Simulation summary

Compound	Space group	System	Method	Remark	Result
Sr3AlO	Pm-3m	on the lattice of Sr3InO	r²SCAN	-	lowest optical phonon at the zone centre (negative if imaginary) 83.31 cm⁻¹
CsBiSTe	R3m	-	r²SCAN	-	lowest optical phonon at the zone centre (negative if imaginary) 38.05 cm⁻¹; mean electronic relative permittivity 8.531; long-wavelength refractive index (mean over directions) 2.921
beryllium zinc telluride BeZn$_{3}$Te$_{4}$	P$\bar{4}$3m	under biaxial strain of -3% in the (001) plane	PBEsol	-	lowest optical phonon at the zone centre (negative if imaginary) 47.72 cm⁻¹; mean electronic relative permittivity 8.636; long-wavelength refractive index (mean over directions) 2.939; birefringence (extraordinary less ordinary index) 0.066
TiZr3Ga2	Fmm2	-	MACE-MPA-0 (machine-learned potential)	-	lowest optical phonon at the zone centre (negative if imaginary) 60.43 cm⁻¹
AgLiZnTe2	P3m1	on the lattice of NaLiZnTe2	r²SCAN	-	lowest optical phonon at the zone centre (negative if imaginary) 36.01 cm⁻¹
Ca-Cd-Pd-Pt compound CaCd$_{2}$PdPt	Cmcm	at the lattice parameters of CaMg$_{2}$PdPt	PET-MAD-S 1.6 (machine-learned potential)	-	lowest optical phonon at the zone centre (negative if imaginary) 22.88 cm⁻¹
Al4P2AsSb	I-4	-	GFN1-xTB (tight binding)	-	lowest optical phonon at the zone centre (negative if imaginary) 60.47 cm⁻¹
TiNb2Rh3	P4/mmm	-	SevenNet-l3i5 (machine-learned potential)	-	lowest optical phonon at the zone centre (negative if imaginary) 55.95 cm⁻¹
Ge3 In4 P4 Si1	Cm	-	PBEsol	-	lowest optical phonon at the zone centre (negative if imaginary) 46.04 cm⁻¹
ZnNi2Ga	P4/mmm	-	PET-OMat-S (machine-learned potential)	-	lowest optical phonon at the zone centre (negative if imaginary) 143.8 cm⁻¹
In4 P3 Sb1	Amm2	under biaxial strain of +0.75% in the (100) plane	SOGGA	-	lowest optical phonon at the zone centre (negative if imaginary) 34.01 cm⁻¹
fluorite-type CoSi2	Fm-3m	-	r²SCAN	-	lowest optical phonon at the zone centre (negative if imaginary) 339.6 cm⁻¹
MgCuAl	Imma	at 10 GPa	PET-OMAD-S (machine-learned potential)	-	lowest optical phonon at the zone centre (negative if imaginary) 101.8 cm⁻¹
Cu2 Lu1 O2 Sc1 Te2	P4mm	-	optPBE-vdW	-	lowest optical phonon at the zone centre (negative if imaginary) 41.22 cm⁻¹
strontium ruthenium aluminum oxide Sr$_{2}$RuAlO$_{6}$	Fm$\bar{3}$m	+1.5% (001) biaxial strain, out-of-plane dimension fixed	PBEsol	not the ground state	lowest optical phonon at the zone centre (negative if imaginary) -46.71 cm⁻¹
Ga4 S3 Te1	P3m1	under biaxial strain of -2.25% in the (0001) plane	r2SCAN+D3(BJ)	-	lowest optical phonon at the zone centre (negative if imaginary) 20.18 cm⁻¹
Pt-Ag compound PtAg$_{3}$	Pm$\bar{3}$m	uniaxial [111] strain of +1%	r²SCAN	-	lowest optical phonon at the zone centre (negative if imaginary) 108.7 cm⁻¹
In1 S1 Sb1 Te2	Imm2	-	SevenNet-l3i5 (machine-learned potential)	-	lowest optical phonon at the zone centre (negative if imaginary) -107.3 cm⁻¹
cadmium mercury zinc sulfide Cd$_{2}$Hg$_{2}$ZnS$_{5}$	R3m	under biaxial strain of +1.5% in the (0001) plane	HSE06	-	lowest optical phonon at the zone centre (negative if imaginary) 24.33 cm⁻¹
gold nickel indium antimonide AuNi$_{2}$InSb	P3m1	-	HSE06	-	lowest optical phonon at the zone centre (negative if imaginary) 69.53 cm⁻¹
Pd-Sn compound Pd$_{5}$Sn$_{7}$	I4mm	-	r²SCAN	-	lowest optical phonon at the zone centre (negative if imaginary) 53.81 cm⁻¹
magnesium cadmium telluride MgCd$_{5}$Te$_{6}$	C222	applied [010]–[001] shear of +3%	HSE06	-	lowest optical phonon at the zone centre (negative if imaginary) 37.72 cm⁻¹
Sc2RuNi	Fm-3m	-	PET-OMat-S (machine-learned potential)	-	lowest optical phonon at the zone centre (negative if imaginary) 153.7 cm⁻¹
SrRhF6	R-3	-	PBEsol	-	lowest optical phonon at the zone centre (negative if imaginary) 78.12 cm⁻¹